r2SCAN with HSE06 band edges predicts that a vacant Mg site in Mg2SiO4 (Fd-3m) has an emission bandwidth at 300 K for electron capture by a center of charge -1 of 0.82 eV.

r2SCAN with HSE06 band edges predicts that a vacant S site in trigonal Y2O2S (remark: further charges may be stable) has a photoluminescence linewidth at 300 K for recombination of a valence-band hole with the defect in charge state +1 of 0.52 eV.

r2SCAN with HSE06 band edges predicts that a vacant Cd site in ordered Mg0.8Cd0.2S (I-4m2) has an emission bandwidth at 300 K for electron capture by a center of charge -1 of 0.44 eV.

r2SCAN with HSE06 band edges predicts that P incorporated on the O sublattice in baddeleyite (ZrO2) (atomic position 4e: 0.43, 0.17, 0.66) (remark: further charges may be stable) has a photoluminescence linewidth at 300 K for recombination of a valence-band hole with the defect in charge state -1 of 0.60 eV.

r2SCAN with HSE06 band edges gives Co vacancy in YCoO3 (Pnma) (remark: further charges may be stable) an emission bandwidth at 300 K for electron capture by a center of charge -2 of 0.46 eV.

r2SCAN with HSE06 band edges predicts that a vacant Ca site in aragonite CaCO3 (remark: further charges may be stable) has an emission bandwidth at 300 K for electron capture by a center of charge -1 of 0.87 eV.

r2SCAN with HSE06 band edges gives interstitial As in chalcopyrite BeGeAs2 a photoluminescence linewidth at 300 K for recombination of a valence-band hole with the defect in charge state -1 of 0.24 eV.

r2SCAN with HSE06 band edges gives a vacant O site in Y4GeO8 (Pnma) (direct coordinates 0.12 0.25 0.78, Wyckoff symbol 4c) (remark: further charges may be stable) a photoluminescence linewidth at 300 K for recombination of a valence-band hole with the defect in charge state +1 of 0.66 eV.

r2SCAN+rVV10 with HSE06 band edges gives Ru incorporated on the W sublattice in 2H-WSe2 (P63/mmc) an emission bandwidth at 300 K for electron capture by a center of charge +1 of 0.21 eV.

r2SCAN with HSE06 band edges gives Li incorporated on the Mg sublattice in MgSeO4 (Pnma) an emission bandwidth at 300 K for electron capture by a center of charge 0 of 0.81 eV.

r2SCAN with HSE06 band edges gives Mo on As's site in CaMg(AsO4)F (C2/c) a photoluminescence linewidth at 300 K for recombination of a valence-band hole with the defect in charge state 0 of 0.88 eV.

r2SCAN with HSE06 band edges gives interstitial O in ZnV2O6 (Pbcn) (remark: further charges may be stable) an emission bandwidth at 300 K for electron capture by a center of charge +1 of 0.66 eV.

r2SCAN with HSE06 band edges gives K incorporated on the Zn sublattice in ZnInGaO4 (R3m) (remark: further charges may be stable) an emission bandwidth at 300 K for electron capture by a center of charge 0 of 0.56 eV.

r2SCAN with HSE06 band edges predicts that a Bi-on-Ag antisite defect in AgBi3O2(PO4)2 (P1) (remark: further charges may be stable) has a photoluminescence linewidth at 300 K for recombination of a valence-band hole with the defect in charge state +1 of 0.67 eV.

r2SCAN+rVV10 with HSE06 band edges predicts that interstitial Br in LiCaYBr6 (P-31c) has an emission bandwidth at 300 K for electron capture by a center of charge 0 of 0.65 eV.

r2SCAN with HSE06 band edges gives Mg incorporated on the Dy sublattice in DyOF (R-3m) (remark: further charges may be stable) an emission bandwidth at 300 K for electron capture by a center of charge 0 of 0.70 eV.

HSE gives Ag on Si's site in beta-Si3N4 (P63/m) a photoluminescence linewidth at 300 K for recombination of a valence-band hole with the defect in charge state -3 of 0.62 eV.

r2SCAN with HSE06 band edges predicts that Ge on P's site in CdP2 (Pna21) (site 4a at 0.12 0.44 0.35) has an emission bandwidth at 300 K for electron capture by a center of charge 0 of 0.23 eV.

r2SCAN with HSE06 band edges gives a Ta-on-Tb antisite defect in TbTaO4 (C2/c) (remark: further charges may be stable) a photoluminescence linewidth at 300 K for recombination of a valence-band hole with the defect in charge state +1 of 0.65 eV.

r2SCAN with HSE06 band edges gives Sb on Ge's site in SrCu2GeS4 (P3221) an emission bandwidth at 300 K for electron capture by a center of charge +1 of 0.34 eV.

r2SCAN with HSE06 band edges gives F incorporated on the O sublattice in TiSn3O8 (Immm) (on the 8m position with fractional coordinates 0.24, 0, 0.19) (remark: further charges may be stable) a photoluminescence linewidth at 300 K for recombination of a valence-band hole with the defect in charge state 0 of 0.61 eV.

r2SCAN+rVV10 with HSE06 band edges gives Nb incorporated on the Sn sublattice in 2H-SnS2 a photoluminescence linewidth at 300 K for recombination of a valence-band hole with the defect in charge state 0 of 0.30 eV.

HSE predicts that a vacant In site in ordered In0.25Al0.75P (P-43m) has a photoluminescence linewidth at 300 K for recombination of a valence-band hole with the defect in charge state -2 of 0.30 eV.

r2SCAN with HSE06 band edges predicts that F vacancy in AlF3 (P4/nmm) (site 8j at 0.12 0.12 0.09) has a photoluminescence linewidth at 300 K for recombination of a valence-band hole with the defect in charge state 0 of 1.02 eV.